{"compound": "(10-11) hexagonal Ta₅S₈ surface", "space_group": "P6₃/mmc", "system": "terminated by 2 S, with 4 Ta beneath", "method": "r2SCAN", "work function [eV]": 4.06}
{"compound": "(110) tetragonal Cu₃BiS₄ surface", "space_group": "I-42m", "system": "terminated by a half layer of S, with 2 Cu beneath", "method": "r2SCAN", "work function [eV]": 5.61}
{"compound": "(210) tetragonal Fe₄Zr₄Si₇ surface", "space_group": "I4/mmm", "system": "ZrSi₂-terminated, with Si beneath", "method": "r2SCAN", "work function [eV]": 3.98}
{"compound": "(100) tetragonal TaZr₂Ge₂ surface", "space_group": "P4/mbm", "system": "10.4 Å thin film", "method": "N12", "work function [eV]": 3.49}